Simulation summary

r2SCAN+rVV10 with HSE06 band edges run on ordered W₀.₅Mo₀.₅S₂ in #187, S vacancy (VS), 2g site at (0, 0, 0.38), under growth conditions most favorable to the defect finished: formation energy at the VBM for charge state 0 = 1.78 eV, formation energy at the VBM for charge state -1 = 2.73 eV, formation energy at the VBM for charge state -2 = 4.48 eV
r2SCAN+rVV10 with HSE06 band edges run on PdSe₂O₅ in #15, Li at an interstitial site (Liᵢ), at the chemical potentials of the host's decomposition phases (remark: further charges may be stable) finished: formation energy at the VBM for charge state +1 = 0.11 eV, formation energy at the VBM for charge state 0 = 2.04 eV
r2SCAN with HSE06 band edges run on Cu₂BiLaO₂S₂ in #99, Mg replacing La (MgLa), growth conditions most conducive to defect formation finished: formation energy at the VBM for charge state 0 = 1.27 eV, formation energy at the VBM for charge state -1 = 1.29 eV
r2SCAN+rVV10 with HSE06 band edges run on α-hafnium molybdate, O vacancy (VO), 12i, frac. coords. 0.16 0.5 0.13, growth conditions minimizing the defect's E_form (remark: further charges may be stable) finished: formation energy at the VBM for charge state +2 = -4.12 eV, formation energy at the VBM for charge state +1 = -0.96 eV
r2SCAN with HSE06 band edges run on T-yttrium tantalate, Mg replacing Y (MgY), growth conditions most conducive to defect formation finished: formation energy at the VBM for charge state +1 = 1.68 eV, formation energy at the VBM for charge state -1 = 3.67 eV
r2SCAN with HSE06 band edges run on beta-strontium orthosilicate, O self-interstitial (Oᵢ), growth conditions most conducive to defect formation (remark: further charges may be stable) finished: formation energy at the VBM for charge state +1 = 1.63 eV, formation energy at the VBM for charge state 0 = 2.56 eV, formation energy at the VBM for charge state -1 = 5.38 eV, formation energy at the VBM for charge state -2 = 8.32 eV
r2SCAN with HSE06 band edges run on lapieite (NiCuSbS₃), Sb self-interstitial (Sbᵢ), growth conditions most conducive to defect formation (remark: further charges may be stable) finished: formation energy at the VBM for charge state +3 = 1.42 eV
r2SCAN+rVV10 with HSE06 band edges run on NbSeCl₃ in #13, S replacing Cl (SCl), 4g site at (0.25, 0.05, 0.8), under growth conditions most favorable to the defect finished: formation energy at the VBM for charge state +1 = 1.53 eV, formation energy at the VBM for charge state 0 = 0.77 eV, formation energy at the VBM for charge state -1 = 1.72 eV
r2SCAN with HSE06 band edges run on orthorhombic barium orthosilicate in #62, Si self-interstitial (Siᵢ), growth conditions most conducive to defect formation finished: formation energy at the VBM for charge state -3 = 21.08 eV, formation energy at the VBM for charge state -4 = 27.57 eV
r2SCAN with HSE06 band edges run on W₂O₁₁P₂ in #62, F replacing O (FO), 4c site (0.49, 0.25, 0.11), most favorable growth conditions for this defect (remark: further charges may be stable) finished: formation energy at the VBM for charge state +1 = -3.10 eV, formation energy at the VBM for charge state 0 = -0.04 eV
r2SCAN+rVV10 with HSE06 band edges run on rock salt barium sulfide in #225, O replacing S (OS), growth conditions most conducive to defect formation finished: formation energy at the VBM for charge state +2 = 0.14 eV, formation energy at the VBM for charge state +1 = 0.45 eV, formation energy at the VBM for charge state 0 = 0.89 eV
r2SCAN+rVV10 with HSE06 band edges run on Ba2InSbSe5 in Cmc21, In on Sb's site, in the growth that favours it most (remark: further charges may be stable; By its imaginary polar vibration the perfect crystal would distort at 0 K, and these numbers are for the undistorted form) finished: formation energy at the VBM for charge state 0 = 0.25 eV, formation energy at the VBM for charge state -1 = 1.68 eV, formation energy at the VBM for charge state -2 = 2.97 eV
r2SCAN with HSE06 band edges run on trirutile zinc tantalate, F replacing O (FO), Wyckoff 8j, (x, y, z) = (0.3, 0.3, 0.32), defect E_f minimized over growth conditions (remark: further charges may be stable) finished: formation energy at the VBM for charge state +1 = -2.98 eV
r2SCAN+rVV10 with HSE06 band edges run on CdMoTeO6 in P-421m, N on O's site, site 4e at 0.28 0.78 0.79, in the growth that favours it most (remark: further charges may be stable) finished: formation energy at the VBM for charge state +3 = -0.24 eV, formation energy at the VBM for charge state +2 = 1.25 eV, formation energy at the VBM for charge state +1 = 2.93 eV, formation energy at the VBM for charge state 0 = 3.88 eV, formation energy at the VBM for charge state -1 = 5.33 eV
r2SCAN with HSE06 band edges run on cadmium germanium nitride (CdGeN₂) in #33, N self-interstitial (Nᵢ), at the chemical potentials of the host's decomposition phases (remark: further charges may be stable) finished: formation energy at the VBM for charge state +1 = 2.27 eV, formation energy at the VBM for charge state 0 = 4.05 eV, formation energy at the VBM for charge state -1 = 6.87 eV
r2SCAN with HSE06 band edges run on ordered Mg₀.₅Cd₀.₅O in #160, F replacing O (FO), at (0, 0, 0.89) on Wyckoff site 3a, growth optimized to form this defect finished: formation energy at the VBM for charge state +1 = -1.76 eV, formation energy at the VBM for charge state 0 = 0.36 eV
r2SCAN with HSE06 band edges run on GaCuSeS in I2₁2₁2₁, orthorhombic, Pr substitutional on Cu, in the growth that favours it most (remark: further charges may be stable) finished: formation energy at the VBM for charge state +2 = 1.14 eV, formation energy at the VBM for charge state +1 = 2.46 eV, formation energy at the VBM for charge state 0 = 3.72 eV
r2SCAN with HSE06 band edges run on high-pressure clinoenstatite (MgSiO3) in C2/c, Al on Mg's site, site 4e at 0 0.1 0.25, in the growth that favours it most finished: formation energy at the VBM for charge state +1 = -3.65 eV
r2SCAN with HSE06 band edges run on TiPt₃Na₄O₈ in #12, F replacing O (FO), Wyckoff 8j, (x, y, z) = (0.04, 0.26, 0.32), defect E_f minimized over growth conditions finished: formation energy at the VBM for charge state +1 = 0.43 eV, formation energy at the VBM for charge state 0 = 1.60 eV, formation energy at the VBM for charge state -1 = 2.85 eV
r2SCAN with HSE06 band edges run on SnZn₂SiAs₄ in #82, Al replacing Si (AlSi), growth conditions most conducive to defect formation finished: formation energy at the VBM for charge state 0 = 0.51 eV, formation energy at the VBM for charge state -1 = 0.53 eV
r2SCAN+rVV10 with HSE06 band edges run on ZnCd₂Te₂Se in #36, antisite Se on the Te sublattice (SeTe), growth conditions most conducive to defect formation finished: formation energy at the VBM for charge state 0 = 0.02 eV
r2SCAN+rVV10 with HSE06 band edges run on InAgGeTe₄ in I4̄, tetragonal, Pr substitutional on Ag, in the growth that favours it most (remark: further charges may be stable) finished: formation energy at the VBM for charge state +2 = 1.35 eV, formation energy at the VBM for charge state +1 = 2.09 eV
r2SCAN with HSE06 band edges run on Mo₄BiCs₅O₁₆ in #15, Bi vacancy (VBi), growth conditions most conducive to defect formation (remark: further charges may be stable) finished: formation energy at the VBM for charge state +1 = 2.38 eV, formation energy at the VBM for charge state 0 = 4.14 eV, formation energy at the VBM for charge state -1 = 6.04 eV, formation energy at the VBM for charge state -2 = 8.00 eV, formation energy at the VBM for charge state -3 = 9.98 eV
r2SCAN with HSE06 band edges run on Mg2Pt3O8 in C2/m, F on O's site, site 4i at 0.4 0 0.63, in equilibrium with the phases into which the crystal would decompose (remark: further charges may be stable) finished: formation energy at the VBM for charge state +1 = 0.73 eV, formation energy at the VBM for charge state 0 = 2.21 eV, formation energy at the VBM for charge state -1 = 4.46 eV